{"compound": "Zn₂MgO₃", "space_group": "C2/m", "method": "DFT-LDA", "cell volume V (24 atoms) [Å³]": 222.1}
{"compound": "Bi₂ScKO₆", "space_group": "R3", "method": "SevenNet-0 (machine-learned potential)", "cell volume V (hexagonal axes, Z = 3) [Å³]": 464.8}
{"compound": "PtLiF₆", "space_group": "R3̄", "method": "PET-OMat-S (machine-learned potential)", "cell volume V (hexagonal axes, 24 atoms) [Å³]": 319.0}
{"compound": "Sr3NiInO6", "space_group": "R-3c", "method": "DFT (r2SCAN)", "cell volume V (hexagonal axes) [Å³]": 891.7, "number of atoms in the cell": 66}
{"compound": "Cu₂BaSrAs₂", "space_group": "P3̄m1", "method": "HSE12", "cell volume V [Å³]": 143.3, "number of atoms in the cell": 6, "volume per atom [Å³]": 23.88}
{"compound": "VCr11Si24", "space_group": "F222", "method": "r2SCANh", "cell volume V [Å³]": 1659, "number of atoms in the cell": 144}
{"compound": "zinc blende InSb", "space_group": "F4̄3m", "method": "PET-OMat-S+D3(BJ) (machine-learned potential)", "cell volume V [Å³]": 281.6, "number of formula units Z": 4}
{"compound": "Ti6Sn2O", "space_group": "P-3m1", "method": "DFT (r2SCAN)", "cell volume V (Z = 1) [Å³]": 144.7}